Simulation summary

When Br4NaTe (space group Cccm) is calculated with r2SCAN+rVV10, the colour CIELAB (L*) is 66, the colour CIELAB (a*) is 10, the colour CIELAB (b*) is 8 and the colour CIELAB (C*) is 13. When GaOSc3 (space group C2/m) is calculated with DFT (r2SCAN), the colour CIELAB (L*) is 75, the colour CIELAB (a*) is 0.00, the colour CIELAB (b*) is 3 and the colour CIELAB (C*) is 3. When La2Ru2Zn15 (space group R-3m) is calculated with DFT (r2SCAN), the colour CIELAB (L*) is 84, the colour CIELAB (a*) is 0.00, the colour CIELAB (b*) is 6 and the colour CIELAB (C*) is 6. When GaMgRh2Sc4 (space group R-3m) is calculated with DFT (r2SCAN), the colour CIELAB (L*) is 66, the colour CIELAB (a*) is 3, the colour CIELAB (b*) is -6 and the colour CIELAB (C*) is 7. When SmNiGe2 (space group Cmcm) is calculated with DFT (r2SCAN), the colour CIELAB (L*) is 74, the colour CIELAB (a*) is 2, the colour CIELAB (b*) is 0.00 and the colour CIELAB (C*) is 2. When Ge4Ni15V (space group P4/mmm) is calculated with DFT (r2SCAN), the colour CIELAB (L*) is 86, the colour CIELAB (a*) is -1, the colour CIELAB (b*) is 6 and the colour CIELAB (C*) is 6. We ran DFT (r2SCAN) on AsRhZr (space group Pnma) and found that its colour CIELAB (L*) is 76, its colour CIELAB (a*) is 1, its colour CIELAB (b*) is 1 and its colour CIELAB (C*) is 1. When AuMgZn2 (space group I-4m2) is calculated with DFT (r2SCAN), the colour CIELAB (L*) is 92, the colour CIELAB (a*) is -2, the colour CIELAB (b*) is 1 and the colour CIELAB (C*) is 2. When In5La4Y (space group P4/mmm) is calculated with DFT (r2SCAN), the colour CIELAB (L*) is 82, the colour CIELAB (a*) is -2, the colour CIELAB (b*) is 1 and the colour CIELAB (C*) is 2. When CrGaRuTi (space group F-43m) is calculated with DFT (r2SCAN), the colour CIELAB (L*) is 76, the colour CIELAB (a*) is 5, the colour CIELAB (b*) is -2 and the colour CIELAB (C*) is 5. We ran DFT (r2SCAN) on HfIr4MgZn2 (space group P4/mmm) and found that its colour CIELAB (L*) is 78, its colour CIELAB (a*) is -9, its colour CIELAB (b*) is 4 and its colour CIELAB (C*) is 10. When V2PdN (space group R3m) is calculated with DFT (r2SCAN), the colour CIELAB (L*) is 84, the colour CIELAB (a*) is 0.00, the colour CIELAB (b*) is 2 and the colour CIELAB (C*) is 2. We ran DFT (r2SCAN) on tetragonal antiperovskite AsCr3N and found that its colour CIELAB (L*) is 75. We ran DFT (r2SCAN) on AlSn3Ti2 (space group Amm2) and found that its colour CIELAB (L*) is 77, its colour CIELAB (a*) is 0.00, its colour CIELAB (b*) is 0.00 and its colour CIELAB (C*) is 0.00. When Ba3In2Zn (space group Cmmm) is calculated with DFT (r2SCAN), the colour CIELAB (L*) is 84, the colour CIELAB (a*) is -2, the colour CIELAB (b*) is 1 and the colour CIELAB (C*) is 2. When Au4La3Sr3 (space group Amm2) is calculated with DFT (r2SCAN), the colour CIELAB (L*) is 84, the colour CIELAB (a*) is -4, the colour CIELAB (b*) is 10 and the colour CIELAB (C*) is 11.